Computed values

Within DFT (r2SCAN), orthorhombic intermetallic Fe2CoIr3 in Cmmm, No. 65 is found to have a plasma frequency of 2.03 eV, a rms Fermi velocity of 2.20 ×10⁵ m/s, a resistivity times mean free path of 34.1 ×10⁻¹⁶ Ω m², a lowest plasma frequency of 1.85 eV, a highest plasma frequency of 2.12 eV and a resistivity times mean free path along best axis of 29.7 ×10⁻¹⁶ Ω m².

ThMn12-type YFe12 in I4/mmm was studied in DFT (r2SCAN), where its site moments (Y) equals -0.39 μB.